{"formula": "Zr2Al4C5", "sg": "#166", "xc": "r2SCAN", "unit cell volume (hexagonal axes) [Å³]": 396.7, "number of formula units Z": 3}
{"formula": "Ga3AlSb4", "sg": "#42", "xc": "SevenNet-l3i5 (machine-learned potential)", "unit cell volume [Å³]": 950.2, "number of formula units Z": 4, "volume per atom [Å³]": 29.69}
{"formula": "Ca3SiO", "sg": "Pm-3m", "xc": "SevenNet-l3i5 (machine-learned potential)", "unit cell volume [Å³]": 105.4, "number of atoms in the cell": 5}
{"formula": "In2AlPAs2", "sg": "P3m1", "xc": "PET-MAD-S 1.6 (machine-learned potential)", "unit cell volume [Å³]": 153.8, "number of atoms in the cell": 6}